DFT results

Compound  Symmetry  Functional  N(E_F) [per eV per atom]
HfTaCo₂Ir₂Zn₂  P4̄m2  r2SCAN meta-GGA  0.27